formula & space group & case & method & result & observed \\
\hline
trigonal InAlVF6 & P312 & - & r2SCAN+U & vibrational entropy at 50 K 34.2 J/(mol K); vibrational entropy at 100 K 81.0 J/(mol K); vibrational entropy at 200 K 164.7 J/(mol K); vibrational entropy at 298 K 232.2 J/(mol K); vibrational entropy at 600 K 373.5 J/(mol K); vibrational entropy at 1000 K 484.2 J/(mol K) & - \\
rock-salt NbC & Fm-3m & - & PBEsol+DMFT & electronic specific heat coefficient 1.850 mJ/(mol K²) & Sommerfeld coefficient = 2.6 mJ/(mol K²) (low-temperature specific heat) \\
tetragonal TaMnRh6 & P4/mmm & - & r2SCAN meta-GGA & ΔE_hull 7 meV per atom; energy of cohesion 5.91 eV atom⁻¹; N(EF) 0.78 per eV per atom; bare electronic specific heat coefficient γ 14.80 mJ/(mol K²); mass per unit volume 12.54 g/cc; ΔHf (incl. SOC) -0.430 eV atom⁻¹ & - \\
ZrMn4B2 & Cmmm & - & r2SCAN meta-GGA & ΔE_hull 103 meV per atom; energy of cohesion 4.78 eV atom⁻¹; N(EF) 0.39 per eV per atom; bare electronic specific heat coefficient γ 6.44 mJ/(mol K²); mass per unit volume 6.78 g/cc & - \\
KInS2 & R3m & - & PET-OMAD-S (machine-learned potential) & entropy at 298.15 K 136.16 J/(mol K) & - \\
orthorhombic Ca2ZnNi2 & Immm & - & PBEsol+DMFT & electronic specific heat coefficient 7.420 mJ/(mol K²) & - \\
monoclinic Sc6Ge2SbS3 & C2/m & - & r2SCAN meta-GGA & ΔE_hull 48 meV per atom; energy of cohesion 5.14 eV atom⁻¹; N(EF) 0.23 per eV per atom; bare electronic specific heat coefficient γ 6.4 mJ/(mol K²); mass per unit volume 4.33 g/cc; ΔHf (incl. SOC) -1.534 eV atom⁻¹ & - \\
triclinic Ba3Bi2RuO9 & P-1 & - & r2SCAN meta-GGA & vibrational entropy at 50 K 56 J/(mol K); vibrational entropy at 100 K 153 J/(mol K); vibrational entropy at 200 K 320 J/(mol K); vibrational entropy at 298 K 441 J/(mol K); vibrational entropy at 600 K 684 J/(mol K); vibrational entropy at 1000 K 870 J/(mol K) & - \\
ScHfNi10 & Pmmm & - & r2SCAN meta-GGA & ΔE_hull 40 meV per atom; energy of cohesion 5.01 eV atom⁻¹; N(EF) 0.71 per eV per atom; bare electronic specific heat coefficient γ 20.0 mJ/(mol K²); mass per unit volume 9.03 g/cc; ΔHf (incl. SOC) -0.263 eV atom⁻¹ & - \\
cubic NiRhPdGa & F-43m & - & r2SCAN meta-GGA & ΔE_hull 69 meV per atom; energy of cohesion 4.64 eV atom⁻¹; N(EF) 0.97 per eV per atom; bare electronic specific heat coefficient γ 9.12 mJ/(mol K²); mass per unit volume 10.61 g/cc & - \\
orthorhombic Y2ScSe4 & Imma & - & r2SCAN+rVV10 & ΔE_hull 21 meV per atom; energy of cohesion 5.48 eV atom⁻¹; N(EF) 0.28 per eV per atom; bare electronic specific heat coefficient γ 4.69 mJ/(mol K²); mass per unit volume 5.12 g/cc & - \\
Pt6CuZn5 & Immm & - & r2SCAN meta-GGA & ΔE_hull 0.0 meV per atom; energy of cohesion 4.35 eV atom⁻¹; N(EF) 0.23 per eV per atom; bare electronic specific heat coefficient γ 6.6 mJ/(mol K²); mass per unit volume 15.41 g/cc; ΔHf (incl. SOC) -0.536 eV atom⁻¹ & - \\
wurtzite GaP & - & - & DFT (PBEsol) & entropy at 298.15 K 52.82 J/(mol K) & GaP (zincblende, F-43m): standard entropy = 51.4 J/(mol K) (298.15 K) \\
tetragonal MgRuIr2 & P4/mmm & - & r2SCAN meta-GGA & ΔE_hull 86 meV per atom; energy of cohesion 5.74 eV atom⁻¹; N(EF) 0.68 per eV per atom; bare electronic specific heat coefficient γ 6.44 mJ/(mol K²); mass per unit volume 14.57 g/cc; ΔHf (incl. SOC) -0.178 eV atom⁻¹ & - \\
tetragonal SrCoNiP2 (100) surface & I-4m2 & 3.8-Å-thick slab & PBEsol+DMFT & electronic specific heat coefficient 16.900 mJ/(mol K²) & - \\
rhombohedral PtPd2Si4 & R-3m & under an applied pressure of 3 GPa & PBEsol+DMFT & electronic specific heat coefficient 5.411 mJ/(mol K²) & - \\